Within CHGNet 0.3.0 (machine-learned potential), ZrNb3C4 in R-3m is found to have a volume of the conventional unit cell (hexagonal axes, 24 atoms) of 283.6 Å³ and a volume per atom of 11.82 Å³.
ZrV3Si4 in Pm was studied in RPBE, where its cell volume equals 117.8 Å³ and its number of atoms in the cell equals 8.
trigonal Au9Ag2NiIn3 in No. 156 was studied in MACE-MPA-0 (machine-learned potential), where its volume of the conventional unit cell (Z = 1) equals 309.0 Å³.
orthorhombic Zr4V3WFe4 in No. 38 was studied in DFT (r2SCAN), where its unit-cell volume equals 385.2 Å³ and its number of formula units Z equals 2.
orthorhombic Rb2Ag2TiSe4 in No. 21 was studied in MACE-MPA-0 (machine-learned potential), where its volume of the unit cell (Z = 2) equals 551.2 Å³.
Within MACE-MPA-0 (machine-learned potential), rhombohedral WNbCSi in No. 160 is found to have a unit cell volume (hexagonal axes, 12 atoms) of 160.8 Å³ and a volume per atom of 13.40 Å³.
Ge2STe in P4/mmm was studied in PET-OMAD-S (machine-learned potential), where its unit cell volume equals 90.85 Å³, its number of formula units Z equals 1 and its volume per atom equals 22.71 Å³.
Within optB86b-vdW, calcite-type FeBO3 is found to have a unit cell volume (hexagonal axes) of 268.8 Å³ and a number of atoms in the cell of 30.
monoclinic Ni3RhPt2 in No. 12 was studied in DFT (r2SCAN), where its cell volume V equals 157.1 Å³, its number of atoms in the cell equals 12 and its volume per atom equals 13.09 Å³.
Within rVV10, rhombohedral ReF6 in No. 148 is found to have a volume of the unit cell (hexagonal axes) of 291.5 Å³ and a number of formula units Z of 3.
Within PBE+D3(BJ), monoclinic Mo4SeS7 in No. 8 is found to have a unit cell volume of 421.8 Å³ and a number of formula units Z of 2.
monoclinic Pt3Ga2Sb2 in No. 12 was studied in PET-OMat-S (machine-learned potential), where its cell volume V equals 286.3 Å³, its number of atoms in the cell equals 14 and its volume per atom equals 20.45 Å³.